{"compound": "Li-Ag-Bi compound Li2AgBi", "space_group": "F-43m", "system": "compare: mixture", "method": "LDA against the same mixture", "LDA decomposition energy (compound minus competing-phase mixture) [meV atom⁻¹]": 13}
{"compound": "titanium nickel boride TiNiB", "space_group": "Cmcm", "system": "compare: mixture", "method": "LDA against the same mixture", "LDA decomposition energy (compound minus competing-phase mixture) [meV atom⁻¹]": 79}
{"compound": "barium erbium oxide Ba3Er2O6", "space_group": "R-3c", "system": "compare: mixture", "method": "LDA against the same mixture", "LDA decomposition energy (compound minus competing-phase mixture) [meV atom⁻¹]": 13}
{"compound": "sodium lithium beryllium nitride NaLiBe2N2", "space_group": "Aea2", "system": "compare: mixture", "method": "LDA against the same mixture", "LDA decomposition energy (compound minus competing-phase mixture) [meV atom⁻¹]": 34}
{"compound": "rubidium copper bromide RbCu2Br3", "space_group": "Cmcm", "system": "compare: mixture", "method": "LDA against the same mixture", "LDA decomposition energy (compound minus competing-phase mixture) [meV atom⁻¹]": 9}
{"compound": "CaEr6Ir2Po2", "space_group": "Imm2", "system": "compare: mixture", "method": "LDA against the same mixture relaxed again", "LDA decomposition energy (compound minus competing-phase mixture) [meV atom⁻¹]": 62}
{"compound": "cesium manganese sulfide Cs4MnS4", "space_group": "P-1", "system": "compare: mixture", "method": "LDA against the same mixture", "LDA decomposition energy (compound minus competing-phase mixture) [meV atom⁻¹]": 51}
{"compound": "GdTa4C5", "space_group": "R-3m", "system": "compare: mixture", "method": "LDA against the same mixture", "LDA decomposition energy (compound minus competing-phase mixture) [meV atom⁻¹]": -4}